With r2SCAN+rVV10, we obtain for PbAl2Te4 (P4/nbm) a unit-cell volume (14 atoms) of 447.9 Å³.